Formula, Symmetry, System, Theory, Remark, Result
Ta3Nb8, "C2/m, #12", -, DFT (r2SCAN), -, shear modulus 37.3 GPa; tensile modulus 105 GPa; Poisson's ratio 0.40; density 10.8 g/cm3; bulk modulus under hydrostatic loading 182 GPa; universal anisotropy index A^U 0.74
LaSbO3, "P2_1/m, #11", -, hybrid DFT (HSE06), -, theoretical minimum direct energy gap 2.36 eV; theoretical fundamental gap including spin–orbit effects 2.31 eV; theoretical lowest direct bandgap including spin-orbit interaction 2.36 eV
NiGaRhO4, "P4_122, #91", -, r2SCAN+U, -, VB1–VB2 splitting in the spin channel of the VBM 0.06 eV
InSiO3, "P-31m, #162", -, DFT (r2SCAN), -, directional harmonic mean hole mass ⟨1/m_h*⟩⁻¹ 1.026 mₑ; modulus of rigidity (Hill average) 59.65 GPa; Hill Young's modulus E_H 155.7 GPa; stiffness matrix element C11 255.6 GPa; stiffness matrix element C12 101.7 GPa
BaPd2S4, "P2_1/m, #11", -, DFT (r2SCAN), -, vibrational free energy F_vib at T = 50 K 38 meV atom⁻¹; vibrational free energy F_vib at T = 100 K 34 meV atom⁻¹; vibrational free energy F_vib at T = 200 K 16 meV atom⁻¹; vibrational free energy F_vib at T = 298 K -12 meV atom⁻¹; vibrational free energy F_vib at T = 600 K -139 meV atom⁻¹; vibrational free energy F_vib at T = 1000 K -366 meV atom⁻¹
CaCuAl, "P-62m, #189", -, DFT (r2SCAN), -, "ε_1 at 633 nm -4.6; optical dielectric constant (imaginary part, 633 nm) 14"
CsAg(BF4)2, "R-3, #148", -, DFT (r2SCAN), -, nearest-neighbour bond length d(B–F) 1.40 angstrom; nearest-neighbour bond length d(Ag–F) 2.49 angstrom; nearest-neighbour bond length d(Cs–F) 3.10 angstrom
SrNi2(AsO4)2·2H2O, C2/m, -, r2SCAN+U, -, AFM ordering temperature (T_N) 7.5 K; mean-field transition temperature T_MF 13 K; Weiss temperature θ_W 1.4 K; width of the magnon spectrum 5.8 meV; spin-wave velocity along the fastest direction 1.0 km/s; lowest magnon velocity 0.33 km/s
Ba2CaLa, P4mm, -, DFT (r2SCAN), -, magnetization 0.046 T; P(E_F) 0.0 %
Sr2InGaO5, Cmc21, -, DFT (r2SCAN), -, E_hull 21 meV atom⁻¹; cohesive energy of the solid 5.04 eV atom⁻¹; density 5.95 g/cm3
ZnAl2GeN4, "I-42m, #121", -, hybrid DFT (HSE06), -, "300 K lattice thermal conductivity (LTC) along a from the Peierls–Boltzmann equation using HSE06 83.46 W/mK; BTE-calculated LTC along the b axis at 300 K using HSE06 83.46 W/mK; c-axis lattice thermal conductivity at 300 K from the Boltzmann transport equation with HSE06 75.38 W/mK; thermal-conductivity-weighted median phonon mean free path at 300 K from HSE06 BTE calculations 331.8 nm; direction-averaged LTC in the isotopically pure limit at 300 K (phonon BTE at the HSE06 level) 88.83 W/mK; relative contribution of four-phonon processes to the scattering of heat-carrying modes at 300 K, from the Boltzmann transport equation with HSE06 2.5 %"
Mg4Ni3In8, "P-4m2, #115", -, DFT (r2SCAN), -, orbital-resolved DOS at E_F for Ni 3d (eV⁻¹ per Ni atom) 0.60; orbital-resolved DOS at E_F for In 5s (eV⁻¹ per In atom) 0.12; orbital-resolved DOS at E_F for In 5p (eV⁻¹ per In atom) 0.39
TaRhPt2, "Amm2, #38", -, DFT (r2SCAN), "metallic, and in good metals electrons carry most of the heat", ratio of bulk modulus to shear modulus 2.52; longitudinal wave velocity 4.89 km/s; transverse sound velocity 2.49 km/s; mean sound speed 2.79 km/s; characteristic Debye temperature Θ 335 K; minimum lattice thermal conductivity κ_min 0.90 W/mK
ordered Sc0.5In0.25Al0.25N, "P3m1, #156", -, LDA+SOC, without LO-TO splitting, highest-frequency Γ mode without LO–TO splitting 745 cm⁻¹
V6GeP, Pm-3, -, DFT (r2SCAN), -, principal EFG component V_zz at the V site -0.97 ×10²¹ V/m²; η_Q(V) 0.83; V quadrupolar coupling magnitude 1.22 MHz; highest NQR transition frequency for V 0.241 MHz; principal EFG component V_zz at the Ge site 0.00 ×10²¹ V/m²; principal EFG component V_zz at the P site 0.00 ×10²¹ V/m²
CsCrW2O8, P-3m1, -, r2SCAN+U, -, nearest-neighbour bond length d(W–O) 1.74 angstrom; nearest-neighbour bond length d(Cr–O) 1.96 angstrom; nearest-neighbour bond length d(Cs–O) 3.28 angstrom
Cu2ZnGeS3Te, "Cm, #8", sheared by +4.5% between the [001] and [010] axes, DFT (r2SCAN), -, minimum optical phonon frequency ω_min at the Γ point (imaginary modes negative) 70.77 cm⁻¹
Lu2Si2O7, "P2_1/c, #14", -, DFT (r2SCAN), -, C11 215 GPa; C12 121 GPa; C13 113 GPa; C22 277 GPa; C23 95.4 GPa; C33 234 GPa
Sr2CdAs2, Cmc21, -, r2SCAN+rVV10, -, mean Sr Bader volume 20.6 Å3; mean Cd Bader volume 23.0 Å3; mean As Bader volume 39.2 Å3
Cs2LiVO4, "Cmc2_1, #36", -, DFT (r2SCAN), -, bulk elastic modulus 32 GPa
RbTlCeCl6, "P-31c, #163", -, r2SCAN + SOC, -, VB spin splitting 0.00 meV; linear-in-k valence-band spin-splitting parameter 0.00 eV Å; CB spin splitting 0.00 meV; conduction-band spin-splitting coefficient α 0.00 eV Å
GeSe2F5, "C2/m, #12", -, r2SCAN+rVV10, -, T_lum (film thickness 10 nm) 90 %; width of the photon-energy range with hyperbolic dispersion 0.93 eV; average interband contribution to Im(ε) in the 800–2500 nm range 0.00
chalcopyrite CuGaSe2, -, -, PET-OMat-S (machine-learned potential), -, minimum optical phonon frequency ω_min at the Γ point (imaginary modes negative) 59.34 cm⁻¹
C12H11BrO4, "P-1, #2", -, r2SCAN+rVV10, -, ratio of bulk modulus to shear modulus 2.42; longitudinal wave velocity 3.37 km/s; transverse sound velocity 1.74 km/s; mean sound speed 1.95 km/s; characteristic Debye temperature Θ 273 K; minimum lattice thermal conductivity κ_min 0.84 W/mK